Formula  Symmetry  Method  Result
ZrMoSi  No. 139  r2SCAN  volume of the unit cell 205.9 Å³; number of atoms in the cell 12; volume per atom 17.16 Å³
Cd5Te4S  No. 156  r2SCAN+rVV10  volume of the unit cell 651.6 Å³; number of formula units Z 2